rhombohedral Li8PtO6 (space group R-3), free carriers (electrons)
functional: HSE06 + SOC
Seebeck coefficient at 300 K (doping 1e+18 per cm³): -721 μV/K
Seebeck coefficient at 300 K (doping 1e+19 per cm³): -522 μV/K
Seebeck coefficient at 300 K (doping 1e+20 per cm³): -326 μV/K
Seebeck coefficient at 300 K (doping 1e+21 per cm³): -144 μV/K

hexagonal Pt2Sn3 (space group P63/mmc)
functional: r²SCAN
states at the Fermi level: 0.30 per eV per atom

BaMn2O4 (space group P21/m)
functional: r2SCAN+U
remark: without LO-TO splitting
highest zone-center phonon frequency: 635 cm⁻¹

trigonal CsLiTeBr6 (space group P312)
functional: AM05
mean electron effective mass: 1.81 electron masses